formula; symmetry; system; theory; remark; result
hexagonal Rh6ScGe4; P-6m2, #187; -; r²SCAN; -; incompressibility 201 GPa
orthorhombic RhNiFe2; Cmmm, #65; -; r²SCAN; -; "CIE L* 81; a* (CIELAB colour) -1; colour coordinate b* 0.00; colour coordinate C* (CIELAB) 1"
monoclinic Pu2LaCs3S6; C2/m, #12; -; r2SCAN+rVV10; -; "energy above hull (E_hull) 3 meV per atom; E_coh 4.73 eV per atom; mass density 5.46 g/cm^3; DFT+SOC formation energy -2.020 eV per atom"
SrZn2In; Pmma; -; r²SCAN; -; "Bader volume averaged over Sr sites 20.5 Å³; Bader volume averaged over Zn sites 18.7 Å³; Bader volume averaged over In sites 34.6 Å³"
SrYAgCl6; P-31c; -; r2SCAN+rVV10; -; formation energy from the elements -2.3 eV per atom
orthorhombic ScCuGeTe3; Cmcm, #63; -; r2SCAN+rVV10; -; "volume-normalised absorption cross-section of a small spherical particle in water over 400–700 nm 10 μm²/μm³; volume-normalised absorption cross-section of a small spherical particle in water over 700–1350 nm 1.7 μm²/μm³"
amorphous In17Ge15Se68; -; -; r2SCAN+rVV10; a learned potential made the glass; "harmonic vibrational heat capacity per unit mass at 100 K 0.209 J g⁻¹ K⁻¹; harmonic vibrational heat capacity per unit mass at 150 K 0.248 J g⁻¹ K⁻¹; harmonic vibrational heat capacity per unit mass at 200 K 0.266 J g⁻¹ K⁻¹; harmonic vibrational heat capacity per unit mass at 250 K 0.276 J g⁻¹ K⁻¹; harmonic vibrational heat capacity per unit mass at 300 K 0.282 J g⁻¹ K⁻¹; harmonic vibrational heat capacity per unit mass at 400 K 0.288 J g⁻¹ K⁻¹"
monoclinic CmIBr2; C2/m, #12; -; r2SCAN+rVV10; -; "density of states effective mass for electrons 27 m₀; effective density of states for electrons at T = 300 K 3.5e+21 per cm³; energy of the next same-spin conduction band above the lowest conduction band 0.03 eV; effective mass of a hole (m*_h) 1.2 m₀; in-plane hole effective mass 1.6 m₀; density of states effective mass of holes 1.6 m₀"
tetragonal GaWCo2; P4/mmm, #123; -; r²SCAN; -; avg. Im ε_inter for λ from 800 to 2500 nm 35
monoclinic Sn5Co3Ge; C2/m, #12; -; r²SCAN; -; volume 21 Å³/atom
tetragonal BiAu2Sr2; P4/mbm, #127; -; vdW-DF2; doubtful: it includes the strain energy of another functional's geometry; formation energy from the elements -0.8 eV per atom
CeSbTe; P4/nmm; -; r2SCAN+rVV10; -; "plasma frequency 2.56 eV; RMS Fermi velocity 3.14 ×10⁵ m/s; bulk resistivity × electron mean free path 36.2 ×10⁻¹⁶ Ω m²; lowest Drude plasma frequency 0.51 eV; maximum plasma frequency 3.11 eV; product of resistivity and electron mean free path along the most favourable axis 25.4 ×10⁻¹⁶ Ω m²"
Ba2MgZnAs2F2; P-4m2; -; HSE06; -; theoretical direct band gap 1.96 eV
orthorhombic W2B; Fddd, #70; -; r²SCAN; -; incompressibility 347 GPa
CoPt3Al12; P4/mmm; -2.25% biaxial strain in the (001) plane; MS1; doubtful; strain-induced change in total energy 13.72 meV per atom
trigonal Al3NPAs; P3m1, #156; at 8 GPa; r²SCAN; without LO-TO splitting; highest optical phonon frequency at Γ 733 cm⁻¹
monoclinic VTiCa2O6; P21/c, #14; -; r2SCAN+U; -; "average Bader charge of Ca 1.61 e; average Bader charge of Ti 2.36 e; average Bader charge of V 2.23 e; average Bader charge of O -1.30 e"
cubic Ti3ON3; I-43m, #217; -; r²SCAN; -; magnetic moment 0.0 Bohr magnetons per atom
monoclinic Sn2Ni2SrBa; Cm, #8; 1/1 superlattice; SevenNet-0 (machine-learned potential); -; incompressibility 33 GPa
CsCu2AtCl2; P21/m; -; r2SCAN with spin–orbit coupling; -; "valence-band spin splitting 0.00 meV; coefficient α of the SOC-induced valence-band spin splitting 0.00 eV Å; conduction-band spin splitting 0.00 meV; coefficient α of the linear-in-k spin splitting in the conduction band 0.00 eV Å"
monoclinic NbZr2; C2/m, #12; -; r²SCAN; -; "Re(ε) at 633 nm -4.3; absorptive part ε_2 of the complex permittivity for 633 nm light 17"
monoclinic CrCsGeTe3; P21/m, #11; -; r2SCAN+rVV10; -; "shortest Ge–Te bond length 2.65 Å; shortest Cr–Te bond length 2.72 Å; shortest Cs–Ge bond length 3.73 Å"
hexagonal Al2GaC(0001) surface; P63/mmc, #194; Al-terminated, with C beneath and, on the other side, Ga-terminated, with Al beneath; r²SCAN; -; "surface energy γ̄ (mean of top and bottom surfaces) 1.66 J m⁻²; mean tensile surface stress τ (in-plane average) 0.3 N/m"
trigonal Nb2FeS4; P-3m1, #164; -; r2SCAN+rVV10; -; N(E_F) 0.32 per eV per atom
Y2Pt4Ga3Sn; P-4m2; -; r²SCAN; -; "Bader volume averaged over Y sites 15.6 Å³; Bader volume averaged over Pt sites 24.2 Å³; Bader volume averaged over Ga sites 14.1 Å³; Bader volume averaged over Sn sites 18.9 Å³"
monoclinic NiNb2Se4S2; C2/m, #12; -; r2SCAN+rVV10; -; "plasma frequency 2.21 eV; RMS Fermi velocity 4.85 ×10⁵ m/s; bulk resistivity × electron mean free path 51.5 ×10⁻¹⁶ Ω m²; lowest Drude plasma frequency 0.35 eV; maximum plasma frequency 3.63 eV; product of resistivity and electron mean free path along the most favourable axis 19.9 ×10⁻¹⁶ Ω m²"
Mg2ZrAg; P4/mmm; -; r²SCAN; -; N(E_F) 0.48 per eV per atom
brannerite-type V2ZnO6; -; Vac_O, site multiplicity 4, Wyckoff letter i, coordinates 0.31, 0, 0.43; r2SCAN with HSE06 band edges; further charges may be stable; "E_ZPL (hole capture, initial charge +1) 2.21 eV; relaxation energy for hole capture in charge state +1 0.51 eV; mean energy of the phonons coupled to hole capture by a centre of charge +1 90 meV; S (Huang–Rhys, lower bound) for h⁺ capture at q = +1 5.6; classical NMP hole-capture barrier (initial charge state +1) 1.43 eV; emission maximum assuming radiative hole capture by a center of charge +1 1.71 eV"
Hf2Si; I4/mcm; -; r²SCAN; -; "Hf-projected mean phonon frequency 127 cm⁻¹; Si-projected mean phonon frequency 322 cm⁻¹"
cubic ZnRuTcTi; F-43m, #216; -; r²SCAN; -; theoretical E_gap 0.0 eV
orthorhombic Mg4CaBaSb4; Cmme, #67; -; r²SCAN; -; volume 30 Å³/atom
Te0.71Si0.2As0.09 glass; -; -; r2SCAN+rVV10; a learned potential made the glass; "ρ 4.873 g/cm^3; modulus of elasticity in tension 17.624 GPa; CN_avg 2.567; average bond distance 2.614 Å; formation energy 0.053 eV per atom"